Computed values

Pt3Te2 (space group #155) by HSE06 -> calculated band gap with SOC 0.00 eV
CsTmSiS4 (space group P212121), at 600 K by r2SCAN+rVV10 -> intragrain lattice thermal conductivity along a for a grain size of 100 nm 0.55 W m-1 K-1, lattice thermal conductivity along the b axis within a single 100 nm grain 0.75 W m-1 K-1, lattice thermal conductivity κ_L of an individual 100 nm crystallite along the c axis 0.28 W m-1 K-1
zirconium trisulfide (ZrS3) (space group #63), S monovacancy, Wyckoff site 8g, x = 0.2, y = 0.91, z = 0.25, growth conditions minimizing the defect's E_form by r2SCAN+rVV10 with HSE06 band edges -> formation energy with the Fermi level at midgap 0.28 eV
arsenopyrite-type RuSbTe, Te-site As by r2SCAN with HSE06 band edges -> (0/-) defect level above the top of the valence band 0.01 eV, (0/-) defect level below the bottom of the conduction band 1.06 eV
GdZnPO (space group #166), temperature: 300 K by r2SCAN -> lattice thermal conductivity 8.4 W m-1 K-1, isotopically pure lattice thermal conductivity 8.6 W m-1 K-1, lattice thermal conductivity κ_L for 100 nm grains 4.6 W m-1 K-1, lattice heat diffusivity 3.9 mm²/s, volumetric heat capacity at constant volume 2.17 MJ/(m³ K), anharmonic linewidth/frequency (heat-capacity-weighted, %) 1.8
KMnVTe3 (space group #11) by r2SCAN+rVV10 -> formation energy -0.76 eV per atom
La4Sn2N (space group #139) by r2SCAN (remark: metallic, and in good metals electrons carry most of the heat) -> Pugh ratio (K/G) 2.06, longitudinal sound velocity 4.05 km/s, transverse speed of sound 2.20 km/s, average elastic wave velocity v_m 2.45 km/s, Debye temp. 234 K, κ_L,min 0.48 W m-1 K-1
CaMg2Cu2 (space group #139) by PBEsol -> lowest zone-centre optic mode frequency (negative when imaginary) 113.6 cm^-1
CoIr4Ga5 (space group #123) by r2SCAN -> formation energy -0.40 eV per atom
a-Ga2O3, Ga-site In by HSE06 (remark: this method failed its lab check; a learned potential made the glass; often metastable) -> std. dev. of the 0/-2 charge transition level (above VBM, over sites) 0.27 eV
Na2Sc(CO3)(PO4) (space group P21/m) by r2SCAN -> CBM effective mass 6.10 m_e
a-Pb18.4Bi15.6W6O59.9 by r2SCAN with HSE06's shift (remark: a learned potential made the glass) -> calculated optical band gap E_g from the Tauc plot 3.056 eV, real part of the refractive index at 633 nm 2.345
Cs3UI2Cl6 (space group C2/m) by r2SCAN+U shifted to the HSE06 gap -> refractive index n at 39° from [100] (λ = 589 nm) 1.67, refractive index n_b at 589 nm 1.69, refractive index n for 589 nm light polarised at 38° to the c axis 1.93
CuGa5Se8 (space group #111) by r2SCAN -> valence-band separation E_v1 − E_v2 0.00 eV
CsAcTeSe (space group #160) by PBEsol -> calculated direct gap E_g,dir 2.144 eV
Hg4BeIn2Te8 (space group I-4m2) by HSE06 -> calculated smallest valence-to-conduction band separation at the same k-point 1.15 eV
C26H22N2O10S2 (space group #2) by r2SCAN+rVV10 -> calculated band gap 2.63 eV
InSb3S6 (space group #36) by HSE06 -> calculated band gap 2.01 eV
hexagonal Ti2AlN(0001) deposited on cubic HfO2(111) by r2SCAN+rVV10 (remark: this method failed a lab check: work of separation) -> work of separation (WoS) 2.05 J/m²
Ag5VS4F2 (space group Amm2) by r2SCAN+SOC (remark: The undoped crystal's own electrons and holes change the coefficient by 10 μV/K or more up to 10¹⁹ per cm³ at 600 K and up to 10²⁰ at 900 K, and the second set's often at heavier doping and lower temperature too. Those values hang on the gap, and on giving electrons and holes the same relaxation time. r2SCAN usually makes a gap too narrow. HSE06 gives these bands a gap of 1.10 eV) -> undoped electrical conductivity over relaxation time along the c axis at 300 K 0.00078 ×10¹⁸ per Ω m s, undoped electrical conductivity over relaxation time along the c axis at 600 K 0.14 ×10¹⁸ per Ω m s, undoped electrical conductivity over relaxation time along the c axis at 900 K 0.97 ×10¹⁸ per Ω m s
MoTlOI4 (space group C2), sheet, 1 layer by PBEsol+SOC (remark: not the ground state) -> surface ionisation energy 5.47 eV
amorphous germanium-silicon-tellurium-sulfur (30 at.% Ge, 17 at.% Si, 23 at.% Te and 30 at.% S) by r2SCAN (remark: a learned potential made the glass) -> zero-frequency dielectric constant 12.378
La2Rh5Zn12 (space group #166) by r2SCAN -> average net Bader charge per La atom 1.48 e, average net Bader charge per Rh atom -0.63 e, average net Bader charge per Zn atom 0.02 e
lisiguangite (BiCuPtS3), Cu antisite on the Pt site by r2SCAN with HSE06 band edges (remark: further charges may be stable) -> number of unpaired electrons per defect of charge 0 1, number of unpaired electrons per defect of charge -1 0.00